DFT results

PtAs2 (Pa-3) by GGA-PBEsol -> conventional cell volume 214.2 Å³, number of formula units Z 4
Mg$_6$CuCaO$_8$ (P4/mmm) by r²SCAN -> unit cell volume (16 atoms) 159.7 Å³
Co$_4$YB (P6/mmm) by GGA-PBE -> volume of the conventional unit cell 148.1 Å³, number of atoms in the cell 12
Sn$_2$SiGe$_3$ (Cm) by PET-MAD-S 1.6 (machine-learned potential) -> unit cell volume 631.0 Å³, number of formula units Z 4, volume per atom 26.29 Å³
In$_2$Zn$_2$MgSe$_6$ (P1) by GGA-PBEsol -> unit cell volume (Z = 1) 283.4 Å³
CuGa3As2Te2 (P-4m2) by HSE -> unit cell volume 201.4 Å³, number of formula units Z 1, volume per atom 25.17 Å³
NbScO$_4$ (P2$_1$/c) by GGA-PBEsol -> unit-cell volume 130.0 Å³, number of atoms in the cell 12
BiAsTeSe$_2$ (R3m) by r²SCAN+rVV10 -> unit cell volume (hexagonal axes) 415.7 Å³, number of formula units Z 3, volume per atom 27.71 Å³
alpha-AlCaF$_5$ by r²SCAN -> unit cell volume (28 atoms) 365.4 Å³, volume per atom 13.05 Å³
Au$_2$Cu$_2$Sr$_3$ (Immm) by GGA-PBE -> volume of the conventional unit cell 378.8 Å³, number of formula units Z 2
Au$_2$NaRb$_3$P$_2$ (Pm) by HSE -> volume of the conventional unit cell 241.0 Å³, number of formula units Z 1, volume per atom 30.13 Å³
AlNi (P2$_1$3) by EAM (force field) -> conventional cell volume 114.0 Å³, number of formula units Z 4
SnZnEu (Immm) by GGA-PBEsol -> volume of the unit cell (Z = 4) 285.1 Å³
GaSc$_2$YN$_4$ (I-4m2) by GGA-PBEsol -> cell volume (Z = 2) 187.4 Å³
SrCuBi (P-6m2) by r²SCAN+rVV10 -> cell volume 82.74 Å³, number of formula units Z 1
GaAl3SbPAs2 (Amm2) by SCAN (remark: doubtful: the cell isn't fully relaxed) -> unit cell volume 378.2 Å³, number of atoms in the cell 16
IrRb$_4$O$_4$ (C2/m) by HSE -> cell volume (Z = 2) 394.6 Å³
AlAu$_2$Mg$_2$ (C2/m) by EAM (force field) (remark: doubtful: it relaxed to a cell whose proportions differ from the given one's by over 8%) -> unit cell volume (10 atoms) 204.0 Å³, volume per atom 20.40 Å³
Cu6Cl5I (Cmmm) by PET-OMat-S (machine-learned potential) -> volume of the conventional unit cell 434.8 Å³, number of atoms in the cell 24
InAu$_2$LaO$_4$ (R3) by r²SCAN -> unit cell volume (hexagonal axes) 1178 Å³, number of atoms in the cell 72
In$_2$Te$_3$ (Imm2) by r²SCAN+rVV10 -> cell volume V (Z = 2) 360.4 Å³
Al$_2$CuCo (Cmme) by MS0 -> volume of the unit cell (Z = 4) 193.0 Å³
Al$_5$CoTi$_2$ (C2/m) by TM -> volume of the unit cell 236.7 Å³, number of atoms in the cell 16
3R-NbS2 (R3m) by optB88-vdW -> volume of the unit cell (hexagonal axes) 178.7 Å³, number of formula units Z 3, volume per atom 19.86 Å³
Co$_2$Hf$_3$Sc (Fd-3m) by BEEF-vdW -> cell volume 1741 Å³, number of atoms in the cell 96, volume per atom 18.14 Å³
TcZr$_2$ (I4/mmm) by r²SCAN -> unit cell volume (Z = 2) 118.8 Å³
AlLi$_2$ (C2/m) by r²SCAN+SOC -> unit cell volume 203.8 Å³, number of atoms in the cell 12, volume per atom 16.98 Å³
Mg$_2$TlNaCl$_8$ (P2/m) by r²SCAN -> cell volume 285.8 Å³, number of atoms in the cell 12
ordered Cd$_{0.625}$Hg$_{0.375}$S$_{0.875}$Te$_{0.125}$ (Cm) by Stillinger-Weber (force field) -> conventional cell volume (32 atoms) 830.0 Å³
Be$_4$CsAs$_3$ (P4/mmm) by mBEEF -> unit-cell volume (Z = 1) 152.1 Å³
W2Mo2S2Te5Se (Pm) by PBE+D3(BJ) -> unit cell volume 264.7 Å³, number of formula units Z 1, volume per atom 22.06 Å³
SnAu$_2$MgTe$_4$ (I-4) by r²SCAN (remark: doubtful: two programs disagree under PBEsol) -> unit cell volume 526.4 Å³, number of atoms in the cell 16, volume per atom 32.90 Å³